Computed values

At the HSEsol, of the electrons alone, at long wavelengths level, MgIn4Se7 (space group No. 5) shows a linear birefringence of 0.044 and an optical refractive index of 2.498. According to r2SCAN, of the electrons alone, at long wavelengths, Ba5Ga6O14 (space group Cmc21) has a linear birefringence of 0.017 and an optical refractive index of 1.853. At the r2SCAN+U, of the electrons alone, at long wavelengths level, NbVO5 (space group No. 62) shows a linear birefringence of 0.214 and an optical refractive index of 2.151. According to r2SCAN0, of the electrons alone, at long wavelengths, BaAl2O(BO3)2 (space group No. 155) has a linear birefringence of 0.070 and an optical refractive index of 1.515.